Computed values

Al₂O₃ with a crystalline Pd₃Ir overlayer, interfacial oxygen 4.5 nm⁻² | r2SCAN with HSE06 band edges (remark: a learned potential made the glass; doubtful) | EF − Ev at the interface 2.536 eV
Al₂O₃ with a Ni overlayer | r2SCAN with HSE06 band edges (remark: a learned potential made the glass; doubtful) | EF − Ev at the interface 3.83 eV